First-principles data

[GGA-PBE] LiNiO2 (lithium nickel oxide) (C2/m, #12): conventional cell volume (8 atoms) = 69.08 Å³
[r²SCAN] CoLuC2 (Amm2, #38): cell volume (Z = 2) = 90.16 Å³
[r²SCAN] AgMoAsS (P63mc, #186): unit cell volume = 151.0 Å³, number of atoms in the cell = 8
[r2SCAN+rVV10] NaCl-type barium telluride: cell volume (8 atoms) = 346.5 Å³
[GGA-PBEsol] Ru2Si (P-62m): volume of the unit cell = 119.2 Å³, number of formula units Z = 3
[GGA-PBEsol] wurtzite indium antimonide: unit cell volume = 138.6 Å³, number of atoms in the cell = 4
[r²SCAN] Cu2ScLuO2Se2 (P4mm, #99): cell volume (8 atoms) = 122.7 Å³
[GGA-PBEsol] PdNi3Ge4 (Cc, #9): volume of the unit cell (32 atoms) = 442.7 Å³, volume per atom = 13.83 Å³
[r²SCAN] Mg4SiGeO8 (F-43m): conventional cell volume = 541.4 Å³, number of formula units Z = 4
[r²SCAN] Sr3Ga2P4 (C2/c): unit cell volume = 898.6 Å³, number of atoms in the cell = 36
[MACE-MPA-0 (machine-learned potential)] tetragonal manganese mononitride: cell volume V (4 atoms) = 36.37 Å³, volume per atom = 9.092 Å³
[r2SCAN+rVV10] AuVO4 (P21/m): conventional cell volume (Z = 2) = 168.4 Å³
[r²SCAN] Be2Cu2Rh (P4/mmm, #123): volume of the unit cell (Z = 2) = 104.6 Å³, volume per atom = 10.46 Å³
[HSE] GaTiH6 (R-3m, #166): unit cell volume (hexagonal axes) = 153.2 Å³, number of formula units Z = 3
[SevenNet-l3i5 (machine-learned potential)] GaBiO3 (Imma, #74): unit cell volume (Z = 4) = 241.7 Å³
[r²SCAN] Sc5Pt3 (P63/mcm): volume of the conventional unit cell = 310.4 Å³, number of atoms in the cell = 16